{"formula": "trigonal Cs3Ca2PbF9", "sg": "P-3m1, No. 164", "xc": "r2SCAN shifted to the HSE06 gap with spin–orbit coupling", "onset of direct absorption at 1 per μm [eV]": 5.88, "calculated onset above band gap [eV]": 0.08, "onset of direct absorption at 10 per μm [eV]": 5.94, "direct absorption at 589 nm [per μm]": 0.00, "efficiency of an ideal solar cell 0.5 μm thick by direct absorption [%]": 0.0}
{"formula": "orthorhombic MgRuSi4", "sg": "Fmmm, No. 69", "case": "neutral silicon self-interstitial, 24-atom simulation cell, with respect to the elemental phases", "xc": "r2SCAN meta-GGA", "remark": "doubtful: the cell, or its vacuum, may be too small for this result", "defect formation energy [eV]": 2.40}
{"formula": "tetragonal HfNi8", "sg": "I4/mmm, No. 139", "xc": "r2SCAN meta-GGA", "volume [Å³/atom]": 11.5}
{"formula": "hexagonal K3NdSi2O7", "sg": "P63/mcm, No. 193", "xc": "r2SCAN meta-GGA", "remark": "has imaginary modes; without LO-TO splitting", "top optical phonon [cm-1]": 1052}
{"formula": "gillespite-type CaCrSi4O10", "xc": "r2SCAN+U", "elastic constant (C11) [GPa]": 217, "elastic constant (C12) [GPa]": 96.5, "elastic constant (C13) [GPa]": 62.3, "elastic constant (C33) [GPa]": 129, "elastic constant (C44) [GPa]": 18.4, "elastic constant (C66) [GPa]": 70.7}
{"formula": "rhombohedral Ta3CSe3", "sg": "R-3, No. 148", "xc": "r2SCAN+rVV10", "calculated band gap [eV]": 0.00}
{"formula": "tausonite (strontium titanium oxide)", "case": "(210)-oriented surface", "xc": "r2SCAN+rVV10", "surface energy [J/m2]": 1.51}
{"formula": "CsMg4Mn6O15", "sg": "Im-3m", "xc": "r2SCAN+U", "absorption of a small sphere in water (400 to 700 nm) [μm²/μm³]": 5.7, "absorption of a small sphere in water (700 to 1350 nm) [μm²/μm³]": 19}
{"formula": "rhombohedral Sn2Ge2Si3", "sg": "R3m, No. 160", "case": "under biaxial strain of -0.8% in the (0001) plane", "xc": "GFN1-xTB (tight binding)", "volume [Å³/atom]": 25.3}
{"formula": "double perovskite Sr2CaReO6", "xc": "HSE06 hybrid DFT", "sizes of the largest moments within atomic spheres (Re) [μB]": 0.44}
{"formula": "hexagonal Zr2SbP", "sg": "P63/mmc, No. 194", "xc": "r2SCAN meta-GGA", "quadrupole coupling size (Sb) [MHz]": 65.7, "highest NQR line (Sb) [MHz]": 19.7, "field gradient Vzz (P) [×10²¹ V/m²]": 0.49, "field gradient's asymmetry (P)": 0.00}
{"formula": "KInTe2", "sg": "I4/mcm", "xc": "r2SCAN+rVV10", "lattice thermal conductivity in its best direction at 300 K by the Boltzmann equation in r2SCAN [W/(m K)]": 3.10}
{"formula": "Si (110) with a Cd overlayer", "expt.": "Cd on Si: Schottky barrier for electrons = 0.78 eV (n-type Si, electrochemically deposited polycrystalline metal, I-V)", "xc": "r2SCAN with HSE06 band edges", "electron barrier [eV]": 0.70, "hole barrier [eV]": 0.42}
{"formula": "monoclinic OsSbTe", "sg": "P21/c, No. 14", "case": "temp. 600 K", "xc": "r2SCAN meta-GGA", "cubic forces at classical thermal displacements percent of harmonic": 16, "four phonon percent of heat carrying phonons scattering": 7, "tunnelling percent of conductivity": 1}
{"formula": "triclinic V2Si4O11", "sg": "P-1, No. 2", "case": "temp. 600 K", "xc": "r2SCAN+U", "lattice thermal conductivity (a) [W/(m K)]": 2.4, "lattice thermal conductivity (b) [W/(m K)]": 1.7, "lattice thermal conductivity (c) [W/(m K)]": 2.1}
{"formula": "tetragonal MnNi9Si2", "sg": "P4/mmm, No. 123", "xc": "r2SCAN meta-GGA", "mean Bader charge (Mn) [e]": 0.69, "mean Bader charge (Ni) [e]": -0.17, "mean Bader charge (Si) [e]": 0.43}